First-principles data

Compound	Space group	System	Functional	Remark	Result
α-AuTi	-	+2% equibiaxial strain in (001)	BEEF-vdW	-	electronic density of states near the Fermi level (within about 0.2 eV) 0.569 states/eV per atom; mean carrier speed at the Fermi energy 3.693 10⁵ m/s; elastic strain energy 6.016 meV/atom; half-trace of the in-plane stress tensor (compression negative) 2.937 GPa
WMn2InB4	Pmmm	-	HSE06	doubtful: it includes the strain energy of another functional's geometry	ΔEf 0.03 eV per atom
Nb3Ti2Ge3	P63/mcm, no. 193	Sc on the Ti site, 1 of 8 replaced	r²SCAN	-	a-axis lattice constant 7.640 Å; mean distance between the dopant and its 8 nearest neighbours 2.700 Å
Li3N	P6/mmm	-	r2SCAN+SOC	-	intrinsic Seebeck coefficient at 900 K -556 μV K⁻¹
Ba4RhIr2O10	Cmc21	-	r²SCAN	-	electron effective mass for density of states calculations 3.9 m_0; effective density of states in the conduction band at 300 K 1.9e+20 cm⁻³; separation between the lowest conduction band and the next one of the same spin 0.00 eV; separation between the spin-up and spin-down conduction band minima 0.37 eV; effective mass (holes) 5.8 m_0; mdh* 5.8 m_0
AlGaAu2Sr	P4/nmm, no. 129	-	r²SCAN	-	magnitude of the Al quadrupole coupling constant 2.01 MHz; highest zero-field quadrupole resonance frequency of the Al nuclei 0.604 MHz
SnPd5La2	I4mm, no. 107	-	r²SCAN	-	Pd–Sn nearest-neighbor distance 2.65 Å; La–Pd nearest-neighbor distance 3.02 Å
LiInW2O8	C2/c	(130) surface, ending in O (out of LiO) over half a plane of O, half a plane of In2W2O2, O, half a plane of O, O, O, Li (out of LiO) and WO, from the bulk band edges	r²SCAN	-	surface ionization energy 8.61 eV
RhNa2Rb3F9	P-3m1, no. 164	-	r²SCAN	-	net magnetization 0.00 μ_B/atom
AlPO4	P-1, no. 2	-	r²SCAN	-	electron effective mass for density of states calculations 0.67 m_0; effective density of states in the conduction band at 300 K 1.4e+19 cm⁻³; gap to the next-higher conduction band 0.89 eV; effective mass (holes) 13 m_0; mdh* 9.7 m_0; NV (300 K) 7.6e+20 cm⁻³
ThICl	P21/m, no. 11	-	r2SCAN+rVV10	-	mean Bader effective charge QB of Th 1.37 e; mean Bader effective charge QB of I -0.61 e; mean Bader effective charge QB of Cl -0.77 e
ZrK2H6	Ama2, no. 40	-	r²SCAN	-	E(VB) − E(VB−1) 0.20 eV
ScAsO4·H2O	P-1, no. 2	-	r²SCAN	-	electron effective mass along an axis tilted 6 degrees from [111] 1.6 m_0; electron effective mass along an axis tilted 22 degrees from [01−1] 2.5 m_0; electron effective mass along an axis tilted 24 degrees from [10−1] 4.2 m_0
2D heterostructure ZrSeS/HfSe2	-	-	r2SCAN+rVV10	-	areal binding energy 13.60 meV/Å²; d_interlayer 3.362 Å; interface dipole Δ 0.024 eV
Ge1.5Si0.5ON2	Cmc21, no. 36	random solid solution	HSE06	-	calculated E_gap 4.88 eV
Zr2ON2	P1	-	r²SCAN	-	ωLO,max 769 cm^-1